{"formula": "La2RuP", "sg": "Amm2, no. 38", "xc": "DFT (r2SCAN)", "average interband contribution to Im(ε) in the 800–2500 nm range": 34}
{"formula": "Zr3Ti4As4", "sg": "Immm, no. 71", "xc": "DFT (r2SCAN)", "average interband contribution to Im(ε) in the 800–2500 nm range": 33}
{"formula": "Au8In2Ge", "sg": "Immm", "xc": "DFT (r2SCAN)", "average interband contribution to Im(ε) in the 800–2500 nm range": 63}
{"formula": "Hf2Ni2Si3", "sg": "Cmcm", "xc": "DFT (r2SCAN)", "average interband contribution to Im(ε) in the 800–2500 nm range": 35}
{"formula": "MoMnCo", "sg": "Imma", "xc": "DFT (r2SCAN)", "average interband contribution to Im(ε) in the 800–2500 nm range": 58}
{"formula": "TiPt12Ga3", "sg": "P4/mmm, no. 123", "xc": "DFT (r2SCAN)", "average interband contribution to Im(ε) in the 800–2500 nm range": 30}
{"formula": "La3YS4", "sg": "Cmmm, no. 65", "xc": "DFT (r2SCAN)", "average interband contribution to Im(ε) in the 800–2500 nm range": 5.0}
{"formula": "FePdPt2", "sg": "R3m, no. 160", "xc": "DFT (r2SCAN)", "average interband contribution to Im(ε) in the 800–2500 nm range": 48}
{"formula": "TiAgAl2", "sg": "P4/mmm", "xc": "DFT (r2SCAN)", "average interband contribution to Im(ε) in the 800–2500 nm range": 22}
{"formula": "SrMgAu2Si2", "sg": "P-3m1, no. 164", "xc": "DFT (r2SCAN)", "average interband contribution to Im(ε) in the 800–2500 nm range": 22}
{"formula": "ZnGa3Al4", "sg": "Pmna, no. 53", "xc": "DFT (r2SCAN)", "average interband contribution to Im(ε) in the 800–2500 nm range": 85}
{"formula": "Ag3Zn2", "sg": "C2/c", "xc": "DFT (r2SCAN)", "average interband contribution to Im(ε) in the 800–2500 nm range": 23}
{"formula": "Co2FeAl", "sg": "P4/mmm", "xc": "DFT (r2SCAN)", "average interband contribution to Im(ε) in the 800–2500 nm range": 25}
{"formula": "ScNi2Ge2Si", "sg": "I4/mmm", "xc": "DFT (r2SCAN)", "average interband contribution to Im(ε) in the 800–2500 nm range": 30}
{"formula": "LuCu3Al2", "sg": "Cmmm, no. 65", "xc": "DFT (r2SCAN)", "average interband contribution to Im(ε) in the 800–2500 nm range": 27}
{"formula": "CaCu2AgAs2", "sg": "P-3m1, no. 164", "xc": "DFT (r2SCAN)", "average interband contribution to Im(ε) in the 800–2500 nm range": 16}